{"compound": "CuAlxB1−xSe2 (x = 0.357)", "space_group": "No. 122", "system": "substitutionally disordered alloy", "method": "HSE06", "theoretical band gap [eV]": 2.56}
{"compound": "TiPt2Cu", "space_group": "Pmmn", "method": "r2SCAN", "theoretical band gap [eV]": 0.00}
{"compound": "Cs1 Cu3 Dy2 S5", "space_group": "No. 63", "method": "HSE06", "remark": "4f levels left out", "theoretical band gap [eV]": 2.41}
{"compound": "At1 Cl4 K1", "space_group": "No. 140", "method": "HSE06", "theoretical band gap [eV]": 3.31}